monolayer BiBrTe stacked on monolayer TiNBr was studied in r2SCAN+rVV10 with HSE06 band edges (remark: this method failed a lab check: barrier for holes), where its hole barrier from the lower sheet into the upper equals -1.021 eV. monolayer MoTe2 stacked on monolayer PtTe2 was studied in r2SCAN+rVV10 with HSE06 band edges (remark: this method failed a lab check: barrier for holes), where its hole barrier from the lower sheet into the upper equals 0.606 eV. Within r2SCAN+rVV10 with HSE06 band edges, monolayer PbI2 stacked on monolayer MoSe2 (remark: this method failed a lab check: barrier for holes) is found to have a hole barrier from the lower sheet into the upper of 1.186 eV. GaS on GaTe was studied in r2SCAN+rVV10 with HSE06 band edges (remark: this method failed a lab check: barrier for holes), where its hole barrier from the lower sheet into the upper equals 1.210 eV. Within r2SCAN+rVV10 with HSE06 band edges, monolayer SnS2 stacked on monolayer HfNCl (remark: this method failed a lab check: barrier for holes) is found to have a hole barrier from the lower sheet into the upper of -0.0860 eV. monolayer antimonene stacked on monolayer BiOBr was studied in r2SCAN+rVV10 with HSE06 band edges (remark: unreliable, as it has next to no gap; this method failed a lab check: barrier for holes), where its hole barrier from the lower sheet into the upper equals -3.027 eV. monolayer BiOBr stacked on monolayer MoO3 was studied in r2SCAN+rVV10 with HSE06 band edges (remark: this method failed a lab check: barrier for holes), where its hole barrier from the lower sheet into the upper equals -1.68 eV. Within r2SCAN+rVV10 with HSE06 band edges, monolayer Mo0.75W0.25Se2 stacked on monolayer HfSe2 (remark: this method failed a lab check: barrier for holes) is found to have a hole barrier from the lower sheet into the upper of -0.318 eV.